Simulation summary

According to r2SCAN, interstitial H in SrLaScHfO6 [Pc] has an E_bind (single H interstitial) of -2.72 eV, a ΔV on adding one H atom of 3.3 Å³ and a H-induced change in net cell magnetic moment (one atom added) of 1 μB.
At the r²SCAN+U level, the hydrogen interstitial (H_i) in Mn2Si(P2O7)2 [#15] shows an E_bind (single H interstitial) of -2.51 eV, a ΔV on adding one H atom of 5.5 Å³ and a H-induced change in net cell magnetic moment (one atom added) of 1 μB.
At the r2SCAN level, the hydrogen interstitial (H_i) in Gd2WO6 [#19] shows an E_bind (single H interstitial) of -0.85 eV, a ΔV on adding one H atom of 2.5 Å³ and a H-induced change in net cell magnetic moment (one atom added) of 1 μB.